Formula; Symmetry; System; Functional; Remark; Frequency of the lowest Γ-point optical mode (negative values denote imaginary frequencies) [1/cm]
orthorhombic Zn₂GaNO₂; Cmc2₁; -; MACE-MPA-0 (machine-learned potential); -; 99.07
hexagonal ScNb₂Zn₆; P6/mmm; -; PET-OMat-S (machine-learned potential); -; 91.94
monoclinic HfZrS₂Se₂; Cm; +2% uniaxial strain along [010]; PET-MAD-S 1.6+D3(BJ) (machine-learned potential); -; 61.36
tetragonal Ta₃PdPt₂; P4/mmm; -; EAM (force field); doubtful: it relaxed to a cell whose proportions differ from the given one's by over 8%; 34.76